PBEsol predicts that Sr$_{2}$PNbO$_{6}$ [P4/mmm] has a volume of the conventional unit cell of 126.4 Å³ and a number of formula units Z of 1.